At the r²SCAN level, RbInS2 (space group No. 122) shows a volume of the unit cell of 488.2 Å³ and a number of atoms in the cell of 16.